When La2YSnC (P4/mmm) is calculated with DFT-r2SCAN, the bulk resistivity times mean free path along the axis where the product is largest is 24.8 ×10⁻¹⁶ Ω m². We ran r²SCAN+rVV10 on K2ZrTe3 (P21/c) and found that its ΔE(VB1–VB2) is 0.00 eV. We ran DFT-r2SCAN on Al2WO6 (P-31m) (at 600 K) and found that its median mean free path Λ of thermal energy carriers is 20 nm, its median v_g (heat carriers) is 4.4 km/s and its median lifetime of the phonons responsible for heat conduction is 4.1 ps. When n-type conduction in CsCl-type TiFe is calculated with HSE06 + spin-orbit coupling, the thermoelectric power (TEP) at 300 K with doping of 1e+18 per cubic centimetre is 2 μV/K, the thermoelectric power (TEP) at 300 K with doping of 1e+19 per cubic centimetre is 2 μV/K, the thermoelectric power (TEP) at 300 K with doping of 1e+20 per cubic centimetre is 2 μV/K and the thermoelectric power (TEP) at 300 K with doping of 1e+21 per cubic centimetre is 2 μV/K.